Simulation summary

Calculations on rooseveltite (BiAsO$_4$) with r2SCAN yield an elastic stiffness constant C$_{11}$ of 207 GPa, an elastic stiffness constant C$_{12}$ of 54.4 GPa, an elastic stiffness constant C$_{13}$ of 56.0 GPa, an elastic stiffness constant C$_{22}$ of 107 GPa, an elastic stiffness constant C$_{23}$ of 64.6 GPa and an elastic stiffness constant C$_{33}$ of 157 GPa.
With r2SCAN, we obtain for Sc3ZrSn (P21/m) an elastic stiffness constant C$_{11}$ of 118 GPa, an elastic stiffness constant C$_{12}$ of 54.8 GPa, an elastic stiffness constant C$_{13}$ of 49.6 GPa, an elastic stiffness constant C$_{22}$ of 134 GPa, an elastic stiffness constant C$_{23}$ of 44.4 GPa and an elastic stiffness constant C$_{33}$ of 132 GPa.
With r2SCAN+U, we obtain for BaCaVF$_6$ (No. 163) an elastic stiffness constant C$_{11}$ of 82.4 GPa, an elastic stiffness constant C$_{12}$ of 51.5 GPa, an elastic stiffness constant C$_{13}$ of 48.9 GPa, an elastic stiffness constant C$_{33}$ of 62.1 GPa, an elastic stiffness constant C$_{44}$ of 30.0 GPa and an elastic stiffness constant C$_{15}$ of 7.5 GPa.
Calculations on Nb$_5$C$_2$ (No. 15) with r2SCAN yield an elastic stiffness constant C$_{11}$ of 338 GPa, an elastic stiffness constant C$_{12}$ of 143 GPa, an elastic stiffness constant C$_{13}$ of 189 GPa, an elastic stiffness constant C$_{22}$ of 373 GPa, an elastic stiffness constant C$_{23}$ of 153 GPa and an elastic stiffness constant C$_{33}$ of 312 GPa.